Crystal, Functional, Remark, n at 1550 nm
amorphous Ge₈Sb₅₇S₃₅ (at.%), r²SCAN with HSE06's shift, a learned potential made the glass, 4.419
amorphous Ge₂₇Se₄₈S₂₅ (at.%), r²SCAN with HSE06's shift, a learned potential made the glass, 2.283
amorphous Ge₄₂Si₁₄Te₂₇Se₁₇ (at.%), r²SCAN with HSE06's shift, a learned potential made the glass, 3.895